First-principles data

formula; space group; method; result
ZrAuZn; Immm, #71; r2SCAN meta-GGA; "free-carrier plasma frequency 4.99 eV; Fermi velocity v_F (rms) 6.01 ×10⁵ m/s; ρλ 12.2 ×10⁻¹⁶ Ω m²; min. plasma freq. 3.13 eV; maximum Drude plasma frequency 7.41 eV; electrical resistivity times electron mean free path (ρ·λ) for transport along the best axis 5.75 ×10⁻¹⁶ Ω m²"
PdPtAl₃; P3m1, #156; r2SCAN meta-GGA; "free-carrier plasma frequency 5.58 eV; Fermi velocity v_F (rms) 10.5 ×10⁵ m/s; ρλ 16.8 ×10⁻¹⁶ Ω m²; min. plasma freq. 4.47 eV; maximum Drude plasma frequency 6.06 eV; electrical resistivity times electron mean free path (ρ·λ) for transport along the best axis 14.2 ×10⁻¹⁶ Ω m²"
Pd₁₂CuAu₆; R3̄, #148; r2SCAN meta-GGA; "free-carrier plasma frequency 3.97 eV; Fermi velocity v_F (rms) 3.69 ×10⁵ m/s; ρλ 15.4 ×10⁻¹⁶ Ω m²; min. plasma freq. 3.46 eV; maximum Drude plasma frequency 4.83 eV; electrical resistivity times electron mean free path (ρ·λ) for transport along the best axis 10.9 ×10⁻¹⁶ Ω m²"
La4YAs5; I4/m; r²SCAN+rVV10; "free-carrier plasma frequency 0.53 eV; Fermi velocity v_F (rms) 3.13 ×10⁵ m/s; ρλ 592 ×10⁻¹⁶ Ω m²"
TlVF₂; R3̄m, #166; r²SCAN+U+rVV10; "free-carrier plasma frequency 5.54 eV; Fermi velocity v_F (rms) 10.5 ×10⁵ m/s; ρλ 18.8 ×10⁻¹⁶ Ω m²; min. plasma freq. 0.66 eV; maximum Drude plasma frequency 6.76 eV; electrical resistivity times electron mean free path (ρ·λ) for transport along the best axis 12.7 ×10⁻¹⁶ Ω m²"
La2NiRh2Si3; Amm2; r2SCAN meta-GGA; "free-carrier plasma frequency 3.17 eV; Fermi velocity v_F (rms) 3.90 ×10⁵ m/s; ρλ 21.1 ×10⁻¹⁶ Ω m²; min. plasma freq. 2.73 eV; maximum Drude plasma frequency 3.57 eV; electrical resistivity times electron mean free path (ρ·λ) for transport along the best axis 18.8 ×10⁻¹⁶ Ω m²"
Sc₅ON₄; Immm, #71; r2SCAN meta-GGA; "free-carrier plasma frequency 4.13 eV; Fermi velocity v_F (rms) 7.20 ×10⁵ m/s; ρλ 21.2 ×10⁻¹⁶ Ω m²; min. plasma freq. 3.61 eV; maximum Drude plasma frequency 4.54 eV; electrical resistivity times electron mean free path (ρ·λ) for transport along the best axis 17.7 ×10⁻¹⁶ Ω m²"
Ti2S3; C2/m; r2SCAN meta-GGA; "free-carrier plasma frequency 2.62 eV; Fermi velocity v_F (rms) 3.08 ×10⁵ m/s; ρλ 23.6 ×10⁻¹⁶ Ω m²; min. plasma freq. 2.34 eV; maximum Drude plasma frequency 2.84 eV; electrical resistivity times electron mean free path (ρ·λ) for transport along the best axis 20.4 ×10⁻¹⁶ Ω m²"
Ti₅In₂Si₂; Cmce, #64; r2SCAN meta-GGA; "free-carrier plasma frequency 2.15 eV; Fermi velocity v_F (rms) 2.03 ×10⁵ m/s; ρλ 23.0 ×10⁻¹⁶ Ω m²; min. plasma freq. 1.46 eV; maximum Drude plasma frequency 2.47 eV; electrical resistivity times electron mean free path (ρ·λ) for transport along the best axis 18.0 ×10⁻¹⁶ Ω m²"
SrAg₉Zn₂; I4₁/amd, #141; r2SCAN meta-GGA; "free-carrier plasma frequency 4.41 eV; Fermi velocity v_F (rms) 7.38 ×10⁵ m/s; ρλ 20.2 ×10⁻¹⁶ Ω m²; min. plasma freq. 4.16 eV; maximum Drude plasma frequency 4.88 eV; electrical resistivity times electron mean free path (ρ·λ) for transport along the best axis 17.3 ×10⁻¹⁶ Ω m²"
Y₄ScMg; P4/mmm, #123; r2SCAN meta-GGA; "free-carrier plasma frequency 2.52 eV; Fermi velocity v_F (rms) 2.76 ×10⁵ m/s; ρλ 23.2 ×10⁻¹⁶ Ω m²; min. plasma freq. 1.54 eV; maximum Drude plasma frequency 2.88 eV; electrical resistivity times electron mean free path (ρ·λ) for transport along the best axis 18.1 ×10⁻¹⁶ Ω m²"
Sr2MgPt7P3; I-4m2; r2SCAN meta-GGA; "free-carrier plasma frequency 2.40 eV; Fermi velocity v_F (rms) 3.01 ×10⁵ m/s; ρλ 30.1 ×10⁻¹⁶ Ω m²; min. plasma freq. 1.23 eV; maximum Drude plasma frequency 2.81 eV; electrical resistivity times electron mean free path (ρ·λ) for transport along the best axis 22.2 ×10⁻¹⁶ Ω m²"
La₂InSi₂; P4/mbm, #127; r2SCAN meta-GGA; "free-carrier plasma frequency 3.23 eV; Fermi velocity v_F (rms) 4.77 ×10⁵ m/s; ρλ 23.5 ×10⁻¹⁶ Ω m²; min. plasma freq. 2.99 eV; maximum Drude plasma frequency 3.66 eV; electrical resistivity times electron mean free path (ρ·λ) for transport along the best axis 17.4 ×10⁻¹⁶ Ω m²"
Hf4CNS2; P-3m1; r2SCAN meta-GGA; "free-carrier plasma frequency 4.51 eV; Fermi velocity v_F (rms) 5.88 ×10⁵ m/s; ρλ 15.1 ×10⁻¹⁶ Ω m²; min. plasma freq. 3.18 eV; maximum Drude plasma frequency 5.05 eV; electrical resistivity times electron mean free path (ρ·λ) for transport along the best axis 12.2 ×10⁻¹⁶ Ω m²"
Mg₃In₈; C2/m, #12; r2SCAN meta-GGA; "free-carrier plasma frequency 7.52 eV; Fermi velocity v_F (rms) 11.8 ×10⁵ m/s; ρλ 10.8 ×10⁻¹⁶ Ω m²; min. plasma freq. 7.29 eV; maximum Drude plasma frequency 7.65 eV; electrical resistivity times electron mean free path (ρ·λ) for transport along the best axis 10.1 ×10⁻¹⁶ Ω m²"
Y₆Sb₃PSe₂; C2/m, #12; r²SCAN+rVV10; "free-carrier plasma frequency 3.72 eV; Fermi velocity v_F (rms) 6.89 ×10⁵ m/s; ρλ 25.2 ×10⁻¹⁶ Ω m²; min. plasma freq. 3.59 eV; maximum Drude plasma frequency 3.84 eV; electrical resistivity times electron mean free path (ρ·λ) for transport along the best axis 23.6 ×10⁻¹⁶ Ω m²"
Ca₂Pt₂Sb; C2/c, #15; r2SCAN meta-GGA; "free-carrier plasma frequency 2.98 eV; Fermi velocity v_F (rms) 4.43 ×10⁵ m/s; ρλ 26.3 ×10⁻¹⁶ Ω m²; min. plasma freq. 1.86 eV; maximum Drude plasma frequency 4.08 eV; electrical resistivity times electron mean free path (ρ·λ) for transport along the best axis 15.1 ×10⁻¹⁶ Ω m²"
ordered AgGa₀.₅Al₀.₅; C2/c, #15; r2SCAN meta-GGA; "free-carrier plasma frequency 6.84 eV; Fermi velocity v_F (rms) 10.9 ×10⁵ m/s; ρλ 12.0 ×10⁻¹⁶ Ω m²; min. plasma freq. 6.62 eV; maximum Drude plasma frequency 7.00 eV; electrical resistivity times electron mean free path (ρ·λ) for transport along the best axis 11.6 ×10⁻¹⁶ Ω m²"
Pt₅Bi₂; C2/c, #15; r2SCAN meta-GGA; "free-carrier plasma frequency 3.44 eV; Fermi velocity v_F (rms) 3.99 ×10⁵ m/s; ρλ 18.4 ×10⁻¹⁶ Ω m²; min. plasma freq. 2.99 eV; maximum Drude plasma frequency 3.89 eV; electrical resistivity times electron mean free path (ρ·λ) for transport along the best axis 15.4 ×10⁻¹⁶ Ω m²"
RhIrZnSi; F4̄3m, #216; r2SCAN meta-GGA; "free-carrier plasma frequency 5.19 eV; Fermi velocity v_F (rms) 5.62 ×10⁵ m/s; ρλ 14.2 ×10⁻¹⁶ Ω m²"
BaSr₅Zn₆; Cmmm, #65; r2SCAN meta-GGA; "free-carrier plasma frequency 4.00 eV; Fermi velocity v_F (rms) 5.37 ×10⁵ m/s; ρλ 18.0 ×10⁻¹⁶ Ω m²; min. plasma freq. 3.86 eV; maximum Drude plasma frequency 4.08 eV; electrical resistivity times electron mean free path (ρ·λ) for transport along the best axis 17.5 ×10⁻¹⁶ Ω m²"
RhGeS₃; P2₁/m, #11; r²SCAN+rVV10; "free-carrier plasma frequency 1.94 eV; Fermi velocity v_F (rms) 2.73 ×10⁵ m/s; ρλ 39.5 ×10⁻¹⁶ Ω m²; min. plasma freq. 1.48 eV; maximum Drude plasma frequency 2.41 eV; electrical resistivity times electron mean free path (ρ·λ) for transport along the best axis 27.5 ×10⁻¹⁶ Ω m²"
Pd₈SnBi₂; C2/m, #12; r2SCAN meta-GGA; "free-carrier plasma frequency 4.64 eV; Fermi velocity v_F (rms) 5.97 ×10⁵ m/s; ρλ 14.4 ×10⁻¹⁶ Ω m²; min. plasma freq. 3.98 eV; maximum Drude plasma frequency 5.30 eV; electrical resistivity times electron mean free path (ρ·λ) for transport along the best axis 11.6 ×10⁻¹⁶ Ω m²"
Sr₂Ag₂Al; Fdd2, #43; r2SCAN meta-GGA; "free-carrier plasma frequency 3.08 eV; Fermi velocity v_F (rms) 3.63 ×10⁵ m/s; ρλ 21.1 ×10⁻¹⁶ Ω m²; min. plasma freq. 2.24 eV; maximum Drude plasma frequency 4.09 eV; electrical resistivity times electron mean free path (ρ·λ) for transport along the best axis 12.6 ×10⁻¹⁶ Ω m²"
ZrNiAs; P6̄m2, #187; r2SCAN meta-GGA; "free-carrier plasma frequency 4.19 eV; Fermi velocity v_F (rms) 4.05 ×10⁵ m/s; ρλ 12.1 ×10⁻¹⁶ Ω m²; min. plasma freq. 4.01 eV; maximum Drude plasma frequency 4.52 eV; electrical resistivity times electron mean free path (ρ·λ) for transport along the best axis 9.75 ×10⁻¹⁶ Ω m²"
RuIr₅Ga₄; P4/mmm, #123; r2SCAN meta-GGA; "free-carrier plasma frequency 5.46 eV; Fermi velocity v_F (rms) 5.84 ×10⁵ m/s; ρλ 10.6 ×10⁻¹⁶ Ω m²; min. plasma freq. 5.37 eV; maximum Drude plasma frequency 5.50 eV; electrical resistivity times electron mean free path (ρ·λ) for transport along the best axis 10.6 ×10⁻¹⁶ Ω m²"
IrGaGe; F-43m; r2SCAN meta-GGA; "free-carrier plasma frequency 7.11 eV; Fermi velocity v_F (rms) 7.66 ×10⁵ m/s; ρλ 7.86 ×10⁻¹⁶ Ω m²"
Nb₃AlC₂; P6₃/mmc, #194; r2SCAN meta-GGA; "free-carrier plasma frequency 2.40 eV; Fermi velocity v_F (rms) 3.44 ×10⁵ m/s; ρλ 32.2 ×10⁻¹⁶ Ω m²; min. plasma freq. 1.87 eV; maximum Drude plasma frequency 2.62 eV; electrical resistivity times electron mean free path (ρ·λ) for transport along the best axis 26.7 ×10⁻¹⁶ Ω m²"
Cr₂Fe₅; I4/mmm, #139; r2SCAN meta-GGA; "free-carrier plasma frequency 3.04 eV; Fermi velocity v_F (rms) 2.75 ×10⁵ m/s; ρλ 18.2 ×10⁻¹⁶ Ω m²; min. plasma freq. 0.63 eV; maximum Drude plasma frequency 3.70 eV; electrical resistivity times electron mean free path (ρ·λ) for transport along the best axis 12.5 ×10⁻¹⁶ Ω m²"
LaYRhGa; Amm2, #38; r2SCAN meta-GGA; "free-carrier plasma frequency 3.51 eV; Fermi velocity v_F (rms) 3.88 ×10⁵ m/s; ρλ 16.9 ×10⁻¹⁶ Ω m²; min. plasma freq. 2.79 eV; maximum Drude plasma frequency 4.16 eV; electrical resistivity times electron mean free path (ρ·λ) for transport along the best axis 12.5 ×10⁻¹⁶ Ω m²"
BaCd₂F₇; I4/mmm, #139; r2SCAN meta-GGA; "free-carrier plasma frequency 1.02 eV; Fermi velocity v_F (rms) 0.78 ×10⁵ m/s; ρλ 39.4 ×10⁻¹⁶ Ω m²; min. plasma freq. 0.94 eV; maximum Drude plasma frequency 1.06 eV; electrical resistivity times electron mean free path (ρ·λ) for transport along the best axis 36.1 ×10⁻¹⁶ Ω m²"
FeCoGaAl; I4̄m2, #119; r2SCAN meta-GGA; "free-carrier plasma frequency 3.33 eV; Fermi velocity v_F (rms) 4.54 ×10⁵ m/s; ρλ 20.6 ×10⁻¹⁶ Ω m²; min. plasma freq. 3.28 eV; maximum Drude plasma frequency 3.41 eV; electrical resistivity times electron mean free path (ρ·λ) for transport along the best axis 19.9 ×10⁻¹⁶ Ω m²"